First-principles data

r²SCAN predicts that CuGaSi2 (Cmmm) has a ΔHf of 0.0 eV per atom.
r²SCAN gives trimolybdenum phosphide (I-42m) an electric field gradient Vzz at P of 2.54 ×10²¹ V/m² and an EFG asymmetry (P) of 0.37.
HSE gives Rb2NbCl6 (I4/mmm) a high-frequency dielectric constant ε∞ of 3.03, an optical index n of 1.74, a linear birefringence of 0.022, a normal-incidence reflectivity from ε∞ of 0.073 and an electronic dipole polarizability of 23.8 Å³ per formula unit.
r2SCAN+U shifted to the HSE06 gap gives CoLi4MnO6 (C2) an energy at which direct absorption first reaches 1 per micrometre of 3.01 eV, a calculated energy difference ΔE (absorption onset minus band gap) of 0.03 eV, an energy at which direct absorption first reaches 10 per micrometre of 3.48 eV, a linear absorption coefficient (direct transitions, 589 nm) of 0.00 per μm and a photovoltaic efficiency limit of a 0.5 μm film from direct optical transitions of 4.4 %.
r²SCAN predicts that Al6TaZr (P4/mmm) has a density of states at the Fermi level of 0.20 per eV per atom.
HSE predicts that FeSi-type RuSi (P213) (-0.75% biaxial strain in the (111) plane) has a volume of 13 A^3/atom.
r²SCAN predicts that Rh5Sb (Cmmm) has a PDOS(EF) of rhodium 4d orbitals per eV per atom of Rh of 1.18, a PDOS(EF) of antimony 5s orbitals per eV per atom of Sb of 0.064 and a PDOS(EF) of antimony 5p orbitals per eV per atom of Sb of 0.11.
r2SCAN+U+rVV10 gives Br6Mg2Mn (P-31m) an electron DOS effective mass of 9.7 m0, a Nc at 300 K of 7.6e+20 per cm³, a splitting between the lowest CB and the next like-spin CB of 0.00 eV, an effective hole mass of 9.1 m0, a hole DOS effective mass of 20 m0 and a Nv at 300 K of 2.3e+21 per cm³.
PBEsol+DMFT gives Fe2MnPd (Fm-3m) a calculated energy gap of 0.0 eV.
HSE06 with spin-orbit coupling where it matters, at 300 K predicts that copper tantalum telluride (P-43m) has an electron density-of-states effective mass (HSE06) of 3.08 m0.
r2SCAN+rVV10 predicts that C24H36N10Ni (P-1) has a ΔHf of -0.1 eV per atom.
AMSET without the carriers' screening of phonons (r2SCAN's bands fitted to HSE06's, with spin-orbit coupling) predicts that ordered SrSe0.5S0.5 (R-3m) has a relative contribution of polar optical phonons to hole scattering in the pure crystal at 600 K of 98 %, a thermoelectric power factor (PF) anisotropy ratio, best/worst axis, with hole doping optimized for the best axis (AMSET, T = 600 K) of 1.5, a maximum p-type power factor along the best axis at 600 K from AMSET of 3.5 μW/(cm K²), an AMSET electrical conductivity at 600 K for a hole concentration of 10¹⁹ cm⁻³ of 6 S/cm and a hole drift mobility μ computed using AMSET at a carrier density of 10¹⁹ cm⁻³ and 600 K of 4 cm² V⁻¹ s⁻¹.